First-principles data

formula, symmetry, system, method, remark, result
ZnS, P3m1, -, r²SCAN, -, "largest squared electromechanical coupling factor for thickness-shear vibration 0.4 %; highest transverse thin-film piezoelectric coefficient e31,f 0.14 C m⁻²; highest figure of merit for piezoelectric energy harvesting 0.27 GPa"
AlNbO₄, Pbcn, -, r²SCAN, -, B0 249 GPa
BiSnF₅, Pbca, -, r²SCAN+rVV10, -, magnetization M 0.00 μB/atom
CuAl₂Se₃I, Cm, -, r²SCAN, -, a-axis length 13.19 Å; lattice parameter b 3.898 Å; unit cell dimension c 7.007 Å; ρ_calc 4.496 g/cm3; mean nearest-neighbor separation 2.420 Å; lattice parameter β (conventional cell) 99.28 °
TaNb₂Ga₂, P4/mbm, -, r²SCAN, -, density of states at the Fermi level 0.35 per eV per atom
BiWO₂, P2/c, -, r²SCAN, -, ρ_calc 11.00 g/cm3; DOS at the Fermi level 0.50 per eV per atom
InNbO₄, P2/c, "chlorine dopant on an oxygen site (Cl_O), 4g site at (0.24, 0.12, 0.6)", HSE, -, (+1/0) CTL above the VBM 4.02 eV; (+1/0) CTL below the CBM 0.85 eV; (0/-1) CTL above the VBM 4.21 eV; (0/-1) CTL below the CBM 0.67 eV
Y2Ti4Ga3N3, C2/c, -, r²SCAN, -, density of states at the Fermi level 0.48 per eV per atom
ordered Hf₀.₅Zr₀.₂₅Ti₀.₂₅N, Pmmm, -, GGA-PBEsol, -, lowest zone-centre optic mode frequency (negative when imaginary) 119.0 1/cm
AlVO₄, Cmcm, -, MGGAC, doubtful, electron effective mass m* 2.47 m_e
CeNbO4, C2/c, at 600 K, r²SCAN+U, -, frequency below which phonons contribute 50% of κL 72 1/cm; frequency below which phonons contribute 90% of κL 415 1/cm
AcCd₂Al₂, I4/mmm, -, r²SCAN, -, average volume per atom 24.2 Å3/atom
Ca₂RhPt₃Ga₄, P4̄m2, "neutral vacancy on the platinum sublattice (V_Pt) (4-fold site), 30-atom simulation cell, with respect to the elemental phases", r²SCAN, -, formation energy E_f 2.21 eV
C₃₀H₂₄Cl₂N₈O₂, P1̄, -, r²SCAN+rVV10, -, size of the Cl NMR quadrupolar coupling CQ 68.5 MHz; highest ν_NQR(Cl) 34.3 MHz
C₁₃H₂₁NO₃, P2₁, -, r²SCAN+rVV10, -, energy offset between the first and second valence bands 0.05 eV
Ba₄FeTi₂O₁₀, Cmce, -, r²SCAN+U shifted to the HSE06 gap, -, index of refraction along a at a wavelength of 589 nm 2.14; nb(589 nm) 2.22; refractive index along the c axis at 589 nm 2.21